DFT results

With PBEsol against the same structure, we obtain for the Ni-Ir-Zn compound NiIrZn2 (No. 225) (compare: structure) an E − E_ref (PBEsol, ref: lower-energy structure in the trial report) of 15 meV/atom.